Calculations on orthorhombic tridymite (silicon(IV) oxide) (space group #20) with Tersoff (force field) yield a cell volume V (24 atoms) of 376.8 Å³.

Calculations on Sr3SbBr3 (space group Pm-3m) with DFT-r2SCAN yield a cell volume V of 266.0 Å³ and a number of formula units Z of 1.

With Stillinger-Weber (force field), we obtain for Cd2ZnSeTe2 (space group Imm2) a cell volume V (12 atoms) of 359.1 Å³.

Calculations on LiP3H2 (space group #9) with DFT-r2SCAN yield a cell volume V of 816.0 Å³ and a number of atoms in the cell of 48.

Calculations on Ti3TaMo8 (space group #71) with EAM (force field) yield a cell volume V (24 atoms) of 387.1 Å³ and a volume per atom of 16.13 Å³.

With SevenNet-l3i5 (machine-learned potential), we obtain for Mn2As (space group F-43m) a cell volume V (12 atoms) of 167.3 Å³.

Calculations on CoFe (space group #187) with DFT-PBEsol yield a cell volume V (2 atoms) of 19.63 Å³.

With DFT-r2SCAN, we obtain for Ta2WOs (space group #225) a cell volume V of 262.1 Å³, a number of atoms in the cell of 16 and a volume per atom of 16.38 Å³.

With SevenNet-l3i5 (machine-learned potential), we obtain for Pt4Ni (space group #12) a cell volume V of 147.8 Å³, a number of formula units Z of 2 and a volume per atom of 14.78 Å³.

Calculations on BaVSe4 (space group #167) with DFT-r2SCAN yield a cell volume V (hexagonal axes) of 2845 Å³ and a number of formula units Z of 18.

With DFT-r2SCAN, we obtain for MgZnBe2Te4 (space group #7) a cell volume V (16 atoms) of 425.9 Å³.

Calculations on HgMnSSe (space group Cm) with DFT-r2SCAN yield a cell volume V (16 atoms) of 410.8 Å³ and a volume per atom of 25.67 Å³.